DFT results

## trigonal Cl₆IrRbTl [P312]
r²SCAN+rVV10 shifted to the HSE06 gap results
zero-frequency electronic refractive index: 2.58
high-frequency relative permittivity: 6.67
index of refraction at 589 nm: 1.53
long-wavelength Δn: 0.583
optical birefringence at 589 nm: 0.641
direct-transition absorption onset at α = 1 × 10⁴ cm⁻¹: 0.76 eV

## trigonal Br₆CaMnSn [P3̄1c]
r²SCAN+U+rVV10 shifted to the HSE06 gap results
zero-frequency electronic refractive index: 2.07
high-frequency relative permittivity: 4.29
index of refraction at 589 nm: 2.17
long-wavelength Δn: 0.016
optical birefringence at 589 nm: 0.016
Abbe number: 14

## monoclinic C₅H₃N₃OS [C2/c]
r²SCAN+rVV10 shifted to the HSE06 gap results
zero-frequency electronic refractive index: 1.92
high-frequency relative permittivity: 3.69
index of refraction at 589 nm: 2.01
long-wavelength Δn: 0.675
optical birefringence at 589 nm: 0.800
Abbe number: 13

## orthorhombic C₅H₈N₄O₂ [Pca2₁]
r²SCAN+rVV10 shifted to the HSE06 gap results
zero-frequency electronic refractive index: 1.63
high-frequency relative permittivity: 2.64
index of refraction at 589 nm: 1.64
long-wavelength Δn: 0.180
optical birefringence at 589 nm: 0.189
Abbe number: 53

## Tl5PaS5 [C2/m]
r²SCAN+rVV10 shifted to the HSE06 gap results
zero-frequency electronic refractive index: 2.85
high-frequency relative permittivity: 8.09
index of refraction at 589 nm: 3.30
long-wavelength Δn: 0.140
optical birefringence at 589 nm: 0.261
direct-transition absorption onset at α = 1 × 10⁴ cm⁻¹: 2.23 eV

## CaV2(PO4)2 [C2/c]
r²SCAN+U shifted to the HSE06 gap results
zero-frequency electronic refractive index: 1.72
high-frequency relative permittivity: 2.94
index of refraction at 589 nm: 1.74
long-wavelength Δn: 0.005
optical birefringence at 589 nm: 0.005
Abbe number: 50

## triclinic C₁₈H₁₂Lu₂O₁₄ [P1̄]
r²SCAN+rVV10 shifted to the HSE06 gap results
zero-frequency electronic refractive index: 1.75
high-frequency relative permittivity: 3.05
index of refraction at 589 nm: 1.79
long-wavelength Δn: 0.201
optical birefringence at 589 nm: 0.235
Abbe number: 25

## cubic F₆SnSr [Fm3̄m]
r²SCAN shifted to the HSE06 gap results
zero-frequency electronic refractive index: 1.33
high-frequency relative permittivity: 1.78
index of refraction at 589 nm: 1.34
Abbe number: 92
direct-transition absorption onset at α = 1 × 10⁴ cm⁻¹: 8.68 eV
theoretical offset of the absorption onset above the band gap: 0.58 eV